| Formula | Space group | Theory | n-type doping limit below the conduction band minimum [eV] | E_pin(p-type) − E_VBM [eV] |
|---|---|---|---|---|
| orthorhombic RuOsSi4 | Cmce, no. 64 | the study of doping limits (r²SCAN, against HSE06's band edges) | 0.11 | -0.58 |